At the HSE level, TiRhCoPb (F-43m, no. 216) (remark: not the ground state) shows a total spin moment of 2.0 μB per formula unit.
According to r²SCAN, YZnSn (P63/mmc, no. 194) has a net moment per formula unit of 0.00 μB.
At the r²SCAN level, GdZr2Ir3Sb3 (Imm2, no. 44) shows a magnetic moment per formula unit of 7.59 μB.
According to optPBE-vdW, Gd4PdO7 (C2/m) (remark: other calculations of this phase find no net moment) has a magnetic moment per formula unit of 28.00 μB.
According to r²SCAN, Rh16Pt7Ge (Cm, no. 8) has a magnetic moment per formula unit of 0.00 μB.
According to GGA-PBEsol, CrPtPdNi (P2/m) has a total magnetic moment of 0.00 μB per formula unit.
At the r²SCAN level, Li2MnOS (I4/mmm, no. 139) shows a total magnetic moment of 0.00 μB/formula unit.
According to r²SCAN, BaLa2VN4 (Cmcm, no. 63) has a magnetic moment of 0.42 μB/formula unit.
According to r²SCAN, GdZnSi (I-4m2, no. 119) has a magnetic moment of 7.43 μB/formula unit.
At the HSEsol level, Zn2Ga2S5 (P1) shows a magnetic moment per formula unit of 0.00 μB.
At the GGA-PBE level, TiTaO4 (Cmmm, no. 65) shows a magnetic moment of 0.75 μB per formula unit.
At the r2SCAN+rVV10 level, Th3SbAs3 (R3c, no. 161) shows a total magnetic moment of 0.00 μB per formula unit.
According to rev-vdW-DF2, SnReMoS6 (P3m1, no. 156) (remark: another spin order may be lower) has a total spin moment of 0.73 μB/formula unit.
According to r²SCAN, In2SnO5 (Cmcm, no. 63) has a magnetic moment per formula unit of 0.00 μB.
According to r²SCAN, Li7BaCd2 (P6/mmm, no. 191) has a total spin moment of 0.00 μB/formula unit.
At the PW91 level, PbFeO3 (Pm-3m, no. 221) shows a magnetic moment per formula unit of 3.54 μB.
According to r²SCAN, Sc2MoO6 (P42/mnm, no. 136) has a total spin moment per formula unit of 0.00 μB.
According to r²SCAN, Sc9Ti13N26 (C2/m) has a total magnetic moment per formula unit of 0.00 μB.
According to r²SCAN, BaCaAlF7 (P2/c) has a M_tot per f.u. of 0.00 Bohr magnetons.
At the r²SCAN level, Si2BON3 (P-62c, no. 190) shows a total magnetic moment of 0.00 μB per formula unit.
At the r²SCAN level, barium aluminate (BaAl2O4) (P-62c, no. 190) shows a magnetic moment of 0.00 μB per formula unit.
At the revPBE level, MnCoNi2 (F-43m, no. 216) (remark: another spin order may be lower) shows a magnetic moment of 6.24 μB per formula unit.
According to r²SCAN, LiLuSn (P63mc, no. 186) has a total spin moment per formula unit of 0.00 μB.
At the r2SCAN+rVV10 level, CsCuI4 (Cm) shows a total magnetization of 0.00 μB per formula unit.
At the r²SCAN level, Tl2FeCrF7 (Imma, no. 74) (remark: another spin order may be lower) shows a total magnetic moment of 7.2 μB/formula unit.
At the rev-vdW-DF2 level, As2SeS2 (C2) shows a net magnetic moment of 0.00 μB per formula unit.
At the r²SCAN level, ScBe4C2N (P-3m1) shows a total spin moment of 0.00 μB/formula unit.
According to r2SCAN+rVV10, K2S2 (P-62m) has a total spin moment per formula unit of 0.00 μB.
According to GGA-PBE, Na2Au3In (R-3m) has a total spin moment of 0.00 μB/formula unit.
At the HSE level, Ti2Cd (P63/mmc, no. 194) (remark: another spin order may be lower) shows a total spin moment of 2.14 μB/formula unit.
According to r2SCANh, Li3AsSe4 (I-42m) has a net magnetic moment of 0.00 μB/formula unit.
According to r²SCAN, Ba2Sr3Mg4 (P-3m1, no. 164) has a net moment per formula unit of 0.77 μB.